DFT results

formula; symmetry; system; theory; remark; result
Ca5Y; P2/m, No. 10; -; r2SCAN; -; "Vzz(Y) -2.48 ×10²¹ V/m²; ηQ(Y) 0.76"
MoSi6V2; C222, No. 21; -; r2SCAN; -; "stiffness matrix element C44 158 GPa; stiffness matrix element C55 156 GPa; stiffness matrix element C66 171 GPa"
Al2Lu3; P42/mnm, No. 136; -; r2SCAN; -; "Lu 5d PDOS at EF (states/eV/Lu atom) 0.75; Lu 4f PDOS at EF (states/eV/Lu atom) 0.002; Al 3p PDOS at EF (states/eV/Al atom) 0.22"
scheelite-type F4GdLi; -; -; HSE06; -; static dielectric constant 8.1
CdF9Ni2Tl3; P-3m1, No. 164; -; r2SCAN+U; -; "in-plane (ab) hole effective mass 2.8 mₑ; m*h,∥c 3.6 mₑ"
Ag5Au4Pd2; P2/m, No. 10; -; r2SCAN; -; "lightness in the CIE L*a*b* color space 83; CIELAB a* -1; b* coordinate in CIELAB colour space 5; C* value in CIELAB color space 5"
Nb2IrAu; P4/mmm; -; r2SCAN; metallic, and in good metals electrons carry most of the heat; "Pugh's ductility index (B/G) 2.36; longitudinal sound velocity 4.92 km/s; speed of sound (transverse waves) 2.56 km/s; Debye sound velocity vD 2.87 km/s; θ_Debye 335 K; theoretical minimum κL 0.86 W/(m K)"
F3Sc; Pm-3m, No. 221; -; diffusion Monte Carlo on cohesion (with LDA's fixed nodes, against r2SCAN+rVV10); -; diffusion Monte Carlo correction to the cohesive energy -0.07 eV atom⁻¹
AuBr4Rb; P21/c, No. 14; -; r2SCAN and r2SCAN+rVV10; -; static dielectric constant 6.4
As5Ba2La2Nb; P21/m, No. 11; -; r2SCAN; -; "mass per unit volume 5.44 g/cm3; energy relative to competing phases 40 meV/atom; cohesive energy 4.65 eV atom⁻¹"
Ag2CuTaTe4; P-42m, No. 111; (0 0 1)-oriented surface; r2SCAN+rVV10; -; specific surface energy 0.48 J m⁻²
Cu4ScSn; F-43m, No. 216; (1 0 0)-oriented surface, terminated by half a plane of Sc over 2 Cu; r2SCAN; -; electron work function 3.75 eV